{"formula": "Li12Te5I2", "sg": "R-3m", "xc": "r2SCAN+rVV10", "volume of the unit cell (hexagonal axes) [Å³]": 1404, "number of formula units Z": 3}
{"formula": "triclinic Ba2 Pb1 S5 Sn2", "sg": "P-1, no. 2", "xc": "r2SCAN+rVV10", "volume of the unit cell [Å³]": 548.6, "number of formula units Z": 2}
{"formula": "CoPd3Si8", "sg": "Pm-3m", "xc": "PBEsol", "volume of the unit cell (Z = 1) [Å³]": 178.0}
{"formula": "trigonal Al2 Co2 Si1", "sg": "P-3m1, no. 164", "xc": "r2SCAN", "volume of the unit cell [Å³]": 63.35, "number of atoms in the cell": 5}
{"formula": "rock-salt AlAs", "xc": "PBE", "volume of the unit cell [Å³]": 149.9, "number of formula units Z": 4, "volume per atom [Å³]": 18.74}
{"formula": "trigonal Cs1 Ho1 K2 O8 P2", "sg": "P-3m1, no. 164", "xc": "r2SCAN+rVV10", "volume of the unit cell [Å³]": 215.5, "number of atoms in the cell": 14}
{"formula": "PbCd5S3Se3", "sg": "Cm", "xc": "PBEsol", "volume of the unit cell (Z = 2) [Å³]": 664.7, "volume per atom [Å³]": 27.69}
{"formula": "monoclinic Cs4 S7 V2", "sg": "C2/m, no. 12", "xc": "r2SCAN+rVV10", "volume of the unit cell [Å³]": 855.7, "number of formula units Z": 2, "volume per atom [Å³]": 32.91}